First-principles data

Q: What does PBEsol give for K4ZnP2 [R-3m]?
A: The mean linear expansion coefficient α at room temperature is 25.93 ×10⁻⁶ K⁻¹, the linear thermal expansivity normal to the c-axis at room temperature is 33.45 ×10⁻⁶ K⁻¹, the α_c at room temperature is 10.89 ×10⁻⁶ K⁻¹, the Grüneisen parameter at room temperature is 1.197, the Cp (300 K) is 171.64 J/(mol K) and the entropy (298.15 K) is 287.84 J/(mol K).

Task: estimate the harmonic phonons (r²SCAN+U, with PBE+U's Born charges) result for rutile NiF2.
Answer: mean phonon wavenumber at the r²SCAN+U level 291 cm-1, maximum phonon frequency (r2SCAN+U) 553 cm-1, E_ZPE (r²SCAN+U) 54.2 meV atom⁻¹ and C_V at 298 K (harmonic, r²SCAN+U) 62.4 J/(mol K)
As measured, it has a heat capacity of 15.31 cal/(mol K) (298 K).

Q: What does PET-OMAD-S (machine-learned potential) give for ordered In0.25Ga0.75Sb [P-4m2, #115]?
A: The frequency of the lowest Γ-point optical mode (negative values denote imaginary frequencies) is 39.15 cm-1, the mean linear expansion coefficient α at room temperature is 6.350 ×10⁻⁶ K⁻¹, the Grüneisen parameter at room temperature is 0.658, the Cp (300 K) is 48.06 J/(mol K) and the entropy (298.15 K) is 81.48 J/(mol K).

Task: estimate the PBEsol result for GaBAs2 [P-4m2].
Answer: mean linear expansion coefficient α at room temperature 5.688 ×10⁻⁶ K⁻¹, Grüneisen parameter at room temperature 0.840, Cp (300 K) 84.32 J/(mol K) and entropy (298.15 K) 99.00 J/(mol K)